{"compound": "EuK₂GeSe₅", "space_group": "P2₁/c", "method": "LAK", "unit-cell volume [Å³]": 1089, "number of formula units Z": 4}
{"compound": "Ni₂BaSi₂", "space_group": "Cmcm", "method": "r2SCAN+rVV10", "unit-cell volume [Å³]": 388.6, "number of atoms in the cell": 20}
{"compound": "HgWO4", "space_group": "I41/a", "method": "PET-OMAD-S (machine-learned potential)", "unit-cell volume [Å³]": 309.5, "number of formula units Z": 4, "volume per atom [Å³]": 12.90}
{"compound": "A15 SnMo₃", "method": "r2SCAN", "unit-cell volume (Z = 2) [Å³]": 132.1}
{"compound": "Lu₂CH₂", "space_group": "I4̄m2", "method": "PBEsol", "unit-cell volume [Å³]": 192.9, "number of formula units Z": 2}
{"compound": "Li2MgS2", "space_group": "P-3m1", "method": "r2SCAN", "unit-cell volume [Å³]": 80.40, "number of formula units Z": 1}
{"compound": "Mg₂P₂Se₆", "space_group": "R3̄", "method": "vdW-DF-cx", "unit-cell volume (hexagonal axes, 30 atoms) [Å³]": 706.5}
{"compound": "Sn₃ZrO₈", "space_group": "Fmm2", "method": "PBE", "unit-cell volume (48 atoms) [Å³]": 1479}